Computed values

crystal; symmetry; method; result
Ba₃PtAu₂; Cmmm; r2SCAN; "interband imaginary permittivity ε″ at 0.5 eV 11; interband imaginary permittivity ε″ at 0.75 eV 2.9; interband imaginary permittivity ε″ at 1 eV 4.0; interband imaginary permittivity ε″ at 1.25 eV 4.3; interband imaginary permittivity ε″ at 1.5 eV 4.5; interband imaginary permittivity ε″ at 2 eV 6.3"
MgNiP; P4/nmm; r2SCAN; "interband imaginary permittivity ε″ at 3 eV 11; interband imaginary permittivity ε″ at 5 eV 7.4"
CaAu₂GaSn; P4/nmm; r2SCAN; "interband imaginary permittivity ε″ at 0.5 eV 48; interband imaginary permittivity ε″ at 0.75 eV 32; interband imaginary permittivity ε″ at 1 eV 39; interband imaginary permittivity ε″ at 1.25 eV 33; interband imaginary permittivity ε″ at 1.5 eV 22; interband imaginary permittivity ε″ at 2 eV 14"
ZrNb; P4/nmm; r2SCAN; "interband imaginary permittivity ε″ at 3 eV 16; interband imaginary permittivity ε″ at 5 eV 13"
ZrSn₂; P6₂22; r2SCAN; "interband imaginary permittivity ε″ at 3 eV 17; interband imaginary permittivity ε″ at 5 eV 16"
V₂Co₂Zn; P4/mbm; r2SCAN; "interband imaginary permittivity ε″ at 3 eV 26; interband imaginary permittivity ε″ at 5 eV 7.3"
CePd₂P₂; I4/mmm; r2SCAN; "interband imaginary permittivity ε″ at 3 eV 10; interband imaginary permittivity ε″ at 5 eV 7.8"
PdAgZnGa; F-43m; r2SCAN; "interband imaginary permittivity ε″ at 3 eV 9.2; interband imaginary permittivity ε″ at 5 eV 6.0"
Ba₂Mg₃Ga₂; C2/m; r2SCAN; "interband imaginary permittivity ε″ at 0.5 eV 28; interband imaginary permittivity ε″ at 0.75 eV 29; interband imaginary permittivity ε″ at 1 eV 24; interband imaginary permittivity ε″ at 1.25 eV 19; interband imaginary permittivity ε″ at 1.5 eV 17; interband imaginary permittivity ε″ at 2 eV 20"
Sc3RuPd2Ga3; P-62m; r2SCAN; "interband imaginary permittivity ε″ at 3 eV 20; interband imaginary permittivity ε″ at 5 eV 8.3"
La₆Au₅Sn; Cmmm; r2SCAN; "interband imaginary permittivity ε″ at 0.5 eV 92; interband imaginary permittivity ε″ at 0.75 eV 49; interband imaginary permittivity ε″ at 1 eV 35; interband imaginary permittivity ε″ at 1.25 eV 25; interband imaginary permittivity ε″ at 1.5 eV 22; interband imaginary permittivity ε″ at 2 eV 14"
ScW₂Al₄; I4/mmm; r2SCAN; "interband imaginary permittivity ε″ at 3 eV 12; interband imaginary permittivity ε″ at 5 eV 12"